Computed values

Within r2SCAN meta-GGA, C2MnY [Amm2] is found to have a logarithmic derivative of the magnetic moment with respect to volume of 0.92 and a modulus of hydrostatic compression of 133 GPa.
BiCrGeO5 [P-1] was studied in r²SCAN+U, where its logarithmic derivative of the magnetic moment with respect to volume equals 0.09 and its modulus of hydrostatic compression equals 109 GPa.
Co2Ge4LaY [Amm2] was studied in r2SCAN meta-GGA, where its logarithmic derivative of the magnetic moment with respect to volume equals 3.69 and its modulus of hydrostatic compression equals 102 GPa.
Within r2SCAN meta-GGA, ScFeCo4 [F-43m] is found to have a logarithmic derivative of the magnetic moment with respect to volume of 0.65 and a modulus of hydrostatic compression of 165 GPa.
Co6P4Y [P-6m2] was studied in r2SCAN meta-GGA, where its logarithmic derivative of the magnetic moment with respect to volume equals 2.59 and its modulus of hydrostatic compression equals 199 GPa.
Within r2SCAN meta-GGA, CoMn2Pd [P4/mmm] is found to have a logarithmic derivative of the magnetic moment with respect to volume of 0.26 and a modulus of hydrostatic compression of 157 GPa.
Within r2SCAN meta-GGA, FeGa4Rh3 [P4/mmm] is found to have a logarithmic derivative of the magnetic moment with respect to volume of 1.72 and a modulus of hydrostatic compression of 177 GPa.
Within r2SCAN meta-GGA, Ge2IrYb2 [C2/m] is found to have a logarithmic derivative of the magnetic moment with respect to volume of -0.78 and a modulus of hydrostatic compression of 86.6 GPa.
Within r2SCAN meta-GGA, AlFe2Mn [P4mm] is found to have a logarithmic derivative of the magnetic moment with respect to volume of 0.78 and a modulus of hydrostatic compression of 116 GPa.
Within r2SCAN meta-GGA, LaRuY2 [Cmcm] is found to have a logarithmic derivative of the magnetic moment with respect to volume of 2.32 and a modulus of hydrostatic compression of 42.9 GPa.
Within r2SCAN meta-GGA, CFe2Ge2ScY [Cm] is found to have a logarithmic derivative of the magnetic moment with respect to volume of 1.07 and a modulus of hydrostatic compression of 114 GPa.
Within r2SCAN meta-GGA, B2CoNb2 [P4/mbm] is found to have a logarithmic derivative of the magnetic moment with respect to volume of 0.44 and a modulus of hydrostatic compression of 254 GPa.
FMnS5 [P1] was studied in r²SCAN+rVV10, where its logarithmic derivative of the magnetic moment with respect to volume equals 0.17 and its modulus of hydrostatic compression equals 24.6 GPa.
CrGa2Rh4Sc [P4/mmm] was studied in r2SCAN meta-GGA, where its logarithmic derivative of the magnetic moment with respect to volume equals 0.73 and its modulus of hydrostatic compression equals 192 GPa.
Al3CoY3 [C2/m] was studied in r2SCAN meta-GGA, where its logarithmic derivative of the magnetic moment with respect to volume equals 1.53 and its modulus of hydrostatic compression equals 67.2 GPa.
Within r2SCAN meta-GGA, MnScSi2 [Pbam] is found to have a logarithmic derivative of the magnetic moment with respect to volume of 2.30 and a modulus of hydrostatic compression of 103 GPa.
Within r²SCAN+rVV10, Nb7Se12 [C2/m] is found to have a logarithmic derivative of the magnetic moment with respect to volume of 2.41 and a modulus of hydrostatic compression of 54.2 GPa.
AlMn2V [P4/mmm] was studied in r2SCAN meta-GGA, where its logarithmic derivative of the magnetic moment with respect to volume equals 0.96 and its modulus of hydrostatic compression equals 108 GPa.
Rh2SnV [I4/mmm] was studied in r2SCAN meta-GGA, where its logarithmic derivative of the magnetic moment with respect to volume equals 1.42 and its modulus of hydrostatic compression equals 190 GPa.
IrK2O6Tl2 [C2/m] was studied in r2SCAN meta-GGA, where its logarithmic derivative of the magnetic moment with respect to volume equals 0.26 and its modulus of hydrostatic compression equals 60.0 GPa.
Within r2SCAN meta-GGA, AlGeMn [Cm] is found to have a logarithmic derivative of the magnetic moment with respect to volume of 1.69 and a modulus of hydrostatic compression of 81.5 GPa.
FeMn [Pmmn] was studied in r2SCAN meta-GGA, where its logarithmic derivative of the magnetic moment with respect to volume equals 0.79 and its modulus of hydrostatic compression equals 120 GPa.
Within r2SCAN meta-GGA, AlB2FeMn [Amm2] is found to have a logarithmic derivative of the magnetic moment with respect to volume of 2.23 and a modulus of hydrostatic compression of 191 GPa.
ZrCoRhSi2 [I-4m2] was studied in r2SCAN meta-GGA, where its logarithmic derivative of the magnetic moment with respect to volume equals 14.8 and its modulus of hydrostatic compression equals 178 GPa.
Within r2SCAN meta-GGA, Zr2Cr3Fe [Amm2] is found to have a logarithmic derivative of the magnetic moment with respect to volume of 2.17 and a modulus of hydrostatic compression of 86.0 GPa.
Within r2SCAN meta-GGA, In2IrSc8 [Immm] is found to have a logarithmic derivative of the magnetic moment with respect to volume of 0.07 and a modulus of hydrostatic compression of 72.4 GPa.
Within r2SCAN meta-GGA, L21 Cu2InMn is found to have a logarithmic derivative of the magnetic moment with respect to volume of 0.37 and a modulus of hydrostatic compression of 112 GPa.
Within r²SCAN+rVV10, Sr3GaO [Pm-3m] is found to have a logarithmic derivative of the magnetic moment with respect to volume of 0.71 and a modulus of hydrostatic compression of 45.1 GPa.
Y2FeRu3 [R-3m] was studied in r2SCAN meta-GGA, where its logarithmic derivative of the magnetic moment with respect to volume equals 1.22 and its modulus of hydrostatic compression equals 151 GPa.
AlFePt2 [P4/mmm] was studied in r2SCAN meta-GGA, where its logarithmic derivative of the magnetic moment with respect to volume equals 0.27 and its modulus of hydrostatic compression equals 209 GPa.
ordered Sr0.375Ca0.625 [P4mm] was studied in r2SCAN meta-GGA, where its logarithmic derivative of the magnetic moment with respect to volume equals -0.16.
AsMnSe [Pmn21] was studied in r2SCAN meta-GGA, where its logarithmic derivative of the magnetic moment with respect to volume equals 0.64 and its modulus of hydrostatic compression equals 59.8 GPa.